DFT results

| formula | symmetry | case | theory | result |
|---|---|---|---|---|
| Ga1 La1 Pd2 | R-3m | - | HISS | lowest optical phonon frequency at Γ (imaginary shown as negative) 84.74 cm^-1 |
| Mo2 Ta2 W1 | I4mm | - | DFT (PBEsol) | lowest optical phonon frequency at Γ (imaginary shown as negative) 92.60 cm^-1; phonon-limited basal-plane resistivity at 300 K 4.625 μΩ cm; phonon resistivity ρ_ph parallel to c at T = 300 K 6.291 μΩ cm; EPC constant λ 0.246; electron mean free path at 300 K 17.48 nm |
| ordered CdS0.2Se0.8 | I-4 | - | DFT (r2SCAN) | lowest optical phonon frequency at Γ (imaginary shown as negative) 47.82 cm^-1; lattice thermal conductivity at 300 K, averaged over x, y and z 8.048 W/(m K); basal-plane (⊥ c) lattice thermal conductivity at T = 300 K 8.257 W/(m K); κ_ph ∥ c at 300 K 7.630 W/(m K); κ_l,avg (300 K, no isotope scattering) 8.267 W/(m K) |
| Au1 P1 Sr1 | P-6m2 | - | DFT (PBEsol) | lowest optical phonon frequency at Γ (imaginary shown as negative) 94.98 cm^-1 |
| In2 N4 Sc1 Y1 | Pm | on the lattice of YIn2GaN4 | hybrid DFT (HSE06) | lowest optical phonon frequency at Γ (imaginary shown as negative) 83.73 cm^-1 |
| O4 Sn1 Zr1 | Cmmm | at 4 GPa | hybrid DFT (HSE06) | lowest optical phonon frequency at Γ (imaginary shown as negative) 117.5 cm^-1 |
| Nb5Cr | Cmmm | - | DFT (PBEsol) | lowest optical phonon frequency at Γ (imaginary shown as negative) 125.6 cm^-1 |
| Cu5Sn | C2/m | on the lattice of Pt5Sn | DFT (PBEsol) | lowest optical phonon frequency at Γ (imaginary shown as negative) 22.35 cm^-1 |
| Sn4CdS3Se2 | I4mm | - | SevenNet-0 (machine-learned potential) | lowest optical phonon frequency at Γ (imaginary shown as negative) -100.6 cm^-1 |
| Au2HPS4 | P1 | +2% biaxial strain in the (001) plane | DFT (r2SCAN) | lowest optical phonon frequency at Γ (imaginary shown as negative) 44.30 cm^-1; mean high-frequency relative permittivity 4.644; orientationally averaged refractive index in the long-wavelength limit 2.155 |
| Ca2 Ir1 N2 Rh1 | Pmmm | on the lattice of Sr2IrRhN2 | hybrid DFT (HSE06) | lowest optical phonon frequency at Γ (imaginary shown as negative) 55.51 cm^-1 |
| Li2 S2 Sc1 Se2 Tl1 | P1 | -0.75% uniaxial strain along [010] | DFT (PBEsol) | lowest optical phonon frequency at Γ (imaginary shown as negative) 56.29 cm^-1 |
| Ge1 In2 S5 | P1 | - | PET-MAD-S 1.6 (machine-learned potential) | lowest optical phonon frequency at Γ (imaginary shown as negative) 43.33 cm^-1 |
| Au2CuPS4 | I-4 | - | PET-OMAD-S (machine-learned potential) | lowest optical phonon frequency at Γ (imaginary shown as negative) -27.86 cm^-1 |
| ordered Ga0.4Al0.6As | R3m | - | DFT (r2SCAN) | lowest optical phonon frequency at Γ (imaginary shown as negative) 50.63 cm^-1; lattice thermal conductivity at 300 K, averaged over x, y and z 39.85 W/(m K); basal-plane (⊥ c) lattice thermal conductivity at T = 300 K 46.41 W/(m K); κ_l,avg (300 K, no isotope scattering) 40.33 W/(m K) |
| Ba2 Ca1 Mo1 O6 | C2/m | - | HISS | lowest optical phonon frequency at Γ (imaginary shown as negative) 19.37 cm^-1 |
| Ag1 S1 Tl1 | P-6m2 | - | MACE-MPA-0 (machine-learned potential) | lowest optical phonon frequency at Γ (imaginary shown as negative) 30.17 cm^-1 |
| Cd2 Cl7 Na3 | I4/mmm | - | r2SCAN+D3(BJ) | lowest optical phonon frequency at Γ (imaginary shown as negative) -93.05 cm^-1; mean high-frequency relative permittivity 2.787; orientationally averaged refractive index in the long-wavelength limit 1.669; extraordinary minus ordinary refractive index -0.013 |
| RhNiCu2 | Fm-3m | - | PET-OMat-S (machine-learned potential) | lowest optical phonon frequency at Γ (imaginary shown as negative) 157.1 cm^-1 |
| Cu2 O5 Y2 | P42/m | - | DFT (r2SCAN) | lowest optical phonon frequency at Γ (imaginary shown as negative) 103.7 cm^-1 |
| silica | P6322 | - | hybrid DFT (HSE06) | lowest optical phonon frequency at Γ (imaginary shown as negative) 10.16 cm^-1 |
| Ag4 Au3 Bi4 Cu1 | I-42m | on the lattice of Ag4CuAu3Sb4 | DFT (PBEsol) | lowest optical phonon frequency at Γ (imaginary shown as negative) 14.23 cm^-1 |
| zinc-blende MgSe | F-43m | +0.75% biaxial strain in the (111) plane | hybrid DFT (HSE06) | lowest optical phonon frequency at Γ (imaginary shown as negative) 268.1 cm^-1 |
| CrB-type NbB | Cmcm | - | hybrid DFT (HSE06) | lowest optical phonon frequency at Γ (imaginary shown as negative) 223.1 cm^-1 |
| Pt1 Y3 Zn2 | P4/mmm | - | hybrid DFT (HSE06) | lowest optical phonon frequency at Γ (imaginary shown as negative) 68.95 cm^-1 |
| SrCaZnGa | F-43m | - | DFT (PBEsol) | lowest optical phonon frequency at Γ (imaginary shown as negative) 74.87 cm^-1; EPC constant λ 0.690; electron mean free path at 300 K 4.193 nm |
| Cu2 In4 Ni1 | I4/mmm | - | SevenNet-0 (machine-learned potential) | lowest optical phonon frequency at Γ (imaginary shown as negative) -53.01 cm^-1 |
| Pd1 Y1 | Cmcm | +2.4% uniaxial strain along [010] | HSE03 | lowest optical phonon frequency at Γ (imaginary shown as negative) 89.08 cm^-1 |
| AlB2-type chromium diboride | P6/mmm | +0.75% biaxial strain in the (11-20) plane | DFT (PBEsol) | lowest optical phonon frequency at Γ (imaginary shown as negative) 414.3 cm^-1 |
| Cd3 Mg1 S7 Zn3 | R3m | - | DFT (r2SCAN) | lowest optical phonon frequency at Γ (imaginary shown as negative) 26.84 cm^-1; lattice thermal conductivity at 300 K, averaged over x, y and z 7.821 W/(m K); basal-plane (⊥ c) lattice thermal conductivity at T = 300 K 8.757 W/(m K); κ_ph ∥ c at 300 K 5.950 W/(m K); κ_l,avg (300 K, no isotope scattering) 8.133 W/(m K) |
| ordered Hf0.2Ti0.8S2 | C2/m | +1.6% biaxial strain in the (001) plane | r2SCAN+rVV10 | lowest optical phonon frequency at Γ (imaginary shown as negative) 36.77 cm^-1 |
| C18H14O2S2 | P-1 | - | rVV10 | lowest optical phonon frequency at Γ (imaginary shown as negative) 52.88 cm^-1 |